DFT results

Ba2 Bi5 Zn1 (I4mm); r²SCAN+rVV10; energy above the convex hull 118 meV atom⁻¹; energy of cohesion 2.86 eV per atom; DOS at E_F 0.43 per eV per atom; γ_band 8.08 mJ/(mol K²); mass density 8.42 g/cm³; formation energy E_f calculated with spin–orbit coupling (SOC) -0.515 eV per atom
Mg2 Rh1 (P6̄2m); r²SCAN; energy above the convex hull 54 meV atom⁻¹; energy of cohesion 3.33 eV per atom; DOS at E_F 0.32 per eV per atom; γ_band 2.28 mJ/(mol K²); mass density 5.00 g/cm³
Ba1 Ca2 Mg1 (I4/mmm); r²SCAN; energy above the convex hull 41 meV atom⁻¹; energy of cohesion 1.99 eV per atom; DOS at E_F 1.11 per eV per atom; γ_band 10.44 mJ/(mol K²); mass density 2.36 g/cm³
Ba2PtSi3 (Pmm2); r²SCAN; energy above the convex hull 33 meV atom⁻¹; energy of cohesion 4.69 eV per atom; DOS at E_F 0.49 per eV per atom; γ_band 6.96 mJ/(mol K²); mass density 5.98 g/cm³; formation energy E_f calculated with spin–orbit coupling (SOC) -0.728 eV per atom
LuNi (Pnma); r²SCAN; energy above the convex hull 0.0 meV atom⁻¹; energy of cohesion 4.94 eV per atom; DOS at E_F 0.58 per eV per atom; γ_band 2.74 mJ/(mol K²); mass density 10.53 g/cm³
Sb1 Ta4 (I4/m); r²SCAN; energy above the convex hull 108 meV atom⁻¹; energy of cohesion 6.91 eV per atom; DOS at E_F 0.64 per eV per atom; γ_band 7.60 mJ/(mol K²); mass density 15.12 g/cm³; formation energy E_f calculated with spin–orbit coupling (SOC) -0.054 eV per atom
Ag9 Ca3 Ga2 (Immm); r²SCAN; energy above the convex hull 70 meV atom⁻¹; energy of cohesion 2.90 eV per atom; DOS at E_F 0.35 per eV per atom; γ_band 11.6 mJ/(mol K²); mass density 6.95 g/cm³
MoCr2 (Cmcm); r²SCAN; energy above the convex hull 146 meV atom⁻¹; energy of cohesion 4.06 eV per atom; DOS at E_F 0.28 per eV per atom; γ_band 2.01 mJ/(mol K²); mass density 8.13 g/cm³